ZrLuGe<sub>4</sub>(1 1 1) surface (Amm2, #38) was studied in r2SCAN, where its surface formation energy equals 1.27 J m⁻². Within r2SCAN, ordered CdIn<sub>0.125</sub>Al<sub>0.875</sub>SbTe(1 1 0) surface (P1, #1) is found to have a surface formation energy of 0.50 J m⁻².